Within r2SCAN+rVV10, C20H22Br2I2N8O4S2 in P-1 is found to have a hole eff. mass (2° from [101]) of 6.2 m_0.
A defect pair of a silicon substitutional on hafnium and an aluminum substitutional on hafnium in hafnium oxide in Pca21 was studied in HSE06 (remark: the host may rearrange around Al_Hf–Si_Hf(+1); the host may rearrange around Al_Hf–Si_Hf(+2)), where its ε(2+/+) − E_v equals 0.63 eV and its E_c − ε(2+/+) equals 5.46 eV.
Mn2ZrTaO8 (manganese zirconium tantalum oxide) in Cmmm was studied in r2SCAN+U, where its bulk modulus equals 200 GPa.
Within r2SCAN+rVV10, Cs2Tl3InI6 (cesium thallium indium iodide) in C2/m is found to have a formation energy relative to the convex hull of 52 meV per atom, a cohesive energy E_c of 2.66 eV/atom, a ρ of 5.24 g/cm3 and a spin-orbit-corrected formation energy per atom of -0.948 eV/atom.
the Nb-W-Mo compound NbWMo2 in Immm was studied in r²SCAN, where its formation energy equals -0.1 eV/atom.
Within r²SCAN, Mg2CrTiN4 in P2/m is found to have a small-sphere absorption in water over the 400–700 nm range of 6.1 μm²/μm³ and a small-sphere absorption in water over the 700–1350 nm range of 7.2 μm²/μm³.
Within r²SCAN, the Pd-Ag-Sn compound Pd4AgSn in C2/m is found to have a density of states at the Fermi energy of 0.38 per eV per atom.
A tungsten substitutional on niobium in Cu6TaNbSe8 (copper tantalum niobium selenide) in F-43m was studied in HSE06 (remark: further charges may be stable), where its ε(+/0) − E_v equals 1.39 eV and its E_c − ε(+/0) equals 0.91 eV.
Cu3ScS3 (copper scandium sulfide) in R-3 was studied in r²SCAN, where its α_e equals 0.949, its e⁻ polaron binding energy equals 35 meV, its polaron mass for electrons equals 1.2 m_0, its hole polaron coupling constant (Froehlich alpha) equals 0.665, its polaron binding energy for holes equals 25 meV and its hole polaron effective mass equals 0.68 m_0.
Within r²SCAN, Zr6O11 in Pmm2 (remark: signs depend on the cell's orientation) is found to have a Pockels coefficient r51 of 11.9 pm/V, a Pockels coefficient r42 of 4.97 pm/V, a Pockels coefficient r23 of -1.92 pm/V, a Pockels coefficient r13 of 1.46 pm/V and a Pockels coefficient r33 of -1.10 pm/V.
Within r²SCAN, LaYO3 in Ibca is found to have a ρ of 5.51 g/cm3, an energy relative to competing phases of 32 meV per atom and a cohesive energy E_c of 7.06 eV/atom.
the V-Zn-Al compound VZnAl2 in I-4m2 was studied in r²SCAN, where its real part of the relative permittivity at 633 nm equals 13 and its imaginary part of the dielectric constant at a wavelength of 633 nm equals 17.
Within r²SCAN, PdZn3N (palladium zinc nitride) in Pm-3m (using the PdCu3N cell parameters) is found to have a ⟨d_NN⟩ of 2.081 angstrom and an average nearest-neighbor distance at the 2-coordinate Zn site of 1.922 angstrom.
the V-Co-Ni compound V12Co3Ni in Pmmm was studied in r²SCAN, where its bulk modulus equals 225 GPa.
BaLaSe2 (barium lanthanum selenide) in R-3m was studied in r2SCAN+rVV10, where its lightness in the CIE L*a*b* color space equals 34, its CIELAB red-green coordinate a* equals 16, its CIELAB yellow-blue coordinate b* equals -6 and its C*_ab equals 18.
BaFeB (barium iron boride) in P4/nmm was studied in r2SCAN+rVV10, where its Fe–B nearest-neighbor distance equals 1.99 angstrom and its Ba–Fe nearest-neighbor distance equals 3.30 angstrom.
A neutral iron antisite on the aluminum site (next to 10 Fe) in ordered Fe5Ga0.5Al2.5 in C2 (supercell of 32 atoms) was studied in BEEF-vdW (remark: doubtful: the cells may differ in a second way, such as a distortion that only some of them made, so their differences needn't come from the stated change), where its electronic DOS in a window of about ±0.4 eV centered on the Fermi energy equals 0.745 states/eV per atom, its spin polarization near E_F equals -41.45 %, its total spin moment per cell equals 45.61 μ_B and its largest atomic spin magnetic moment equals 2.601 μ_B.
A random alloy of Ba3V1.5P0.5O8 in R-3m was studied in r²SCAN, where its mixing enthalpy equals 1.1 meV per atom, its interaction parameter Ω equals 0.039 eV per shared site, its ρ equals 5.17 g/cm3 and its excess volume relative to Vegard's law equals 0.0 %.
Within r²SCAN, SrMnAuP (strontium manganese gold phosphide) in P4/nmm is found to have a Mn–P nearest-neighbor distance of 2.43 angstrom, a distance between nearest gold atoms of 2.80 angstrom and a Sr–P nearest-neighbor distance of 3.21 angstrom.
A defect pair of a magnesium substitutional on gallium and an arsenic antisite on the gallium site in ZB gallium arsenide was studied in HSE06 (remark: shallow levels aren't counted), where its highest stable charge state q_max equals 1 e and its lowest stable net charge equals -1 e.
amorphous Ge40S32Se28 was studied in r2SCAN+rVV10 (remark: a learned potential made the glass; this method failed its lab check; its conductivities tend to be low), where its Allen-Feldman thermal conductivity at 600 K equals 0.205 W/(m K).
The (001) surface of CaPdBN in P4/nmm (ending in CaN over B) was studied in r²SCAN, where its isotropic surface stress f (tensile positive) equals 1.8 N/m.
Within r2SCAN+U+rVV10, NaFeBr4 (sodium iron bromide) in Pnma is found to have a Fe 3d orbital occupancy per atom of 5.9, an occupied Fe 3d band centre relative to the VBM of -5.30 eV, a Br 4p orbital occupancy per atom of 5.5 and an occupied Br 4p band centre relative to the VBM of -1.31 eV.
C on Si's site next to interstitial F in 4H-SiC in P63mc was studied in r²SCAN (remark: the host may rearrange around C_Si–F_i(+1); C_Si–F_i can rearrange into a lower defect), where its ε(+/-) − E_v equals 1.22 eV.